crystal, space group, functional, remark, result
HgTe, F-43m, DFT-PBE, -, total magnetic moment per formula unit 0.00 μB
MnCo2Al, Fm-3m, v2-sregTM, -, net magnetic moment 4.00 μB/formula unit
Pm2Zr2O7, "Ama2, no. 40", DFT-r2SCAN, 4f moments left out, magnetic moment 0.00 μB/formula unit
Na2PdH6, "Fm-3m, no. 225", r2SCAN+rVV10, -, net magnetic moment 0.00 μB/formula unit